Computed values

PBEsol gives CaHfIr$_{2}$ in P4/mmm an incompressibility of 136 GPa. r2SCAN predicts that Ca2MgO3 in P-3m1 has an incompressibility of 129 GPa. r2SCAN predicts that CoIr$_{2}$Te$_{6}$ in C2/m has an incompressibility of 81 GPa. HSE06 predicts that SrPbHgO$_{2}$Cl$_{2}$ in Cm has an incompressibility of 38 GPa. MACE-MPA-0 (machine-learned potential) gives BaCd2O3 in P-3m1 an incompressibility of 96 GPa. r2SCAN gives Li$_{2}$MgTl in Fm$\bar{3}$m an incompressibility of 30 GPa. r2SCAN predicts that Sr$_{7}$GaRu$_{8}$F$_{48}$ in P1 has an incompressibility of 42 GPa. PBEsol gives Nb$_{2}$CH$_{2}$ in P$\bar{3}$m1 an incompressibility of 226 GPa. r2SCAN gives CaMg2WO6 in R3 an incompressibility of 134 GPa. r2SCAN predicts that TiV$_{5}$W$_{3}$Ag in Pmma has an incompressibility of 190 GPa. r2SCAN predicts that Ti$_{5}$Cu in Cmmm has an incompressibility of 115 GPa. SevenNet-0 (machine-learned potential) gives TlAlF$_{6}$ in R$\bar{3}$ an incompressibility of 27 GPa. revPBE+D3 predicts that rhombohedral B$_{4}$C has an incompressibility of 232 GPa. In the lab, B4C (R-3m) shows a bulk modulus of 255 GPa. r2SCAN+rVV10 predicts that ZnBe$_{3}$Te$_{4}$ in I$\bar{4}$2m has an incompressibility of 59 GPa. r2SCAN gives LuNiP in P6$_{3}$/mmc an incompressibility of 140 GPa. r2SCAN predicts that TiNb$_{2}$WC$_{4}$ in R3m has an incompressibility of 315 GPa.